When Bi1 Se2 Tl1 [R-3m] is calculated with G₀W₀@HSE06 with spin-orbit coupling, the inversion energy by G0W0 (negative if inverted) is 0.08 eV and the margin of the class by G0W0 is 0.08 eV.
We ran G₀W₀@HSE06 with spin-orbit coupling on Cd1 Ge1 Li2 [P6<sub>3</sub>/mmc] and found that its inversion energy by G0W0 (negative if inverted) is 0.32 eV and its margin of the class by G0W0 is 0.32 eV.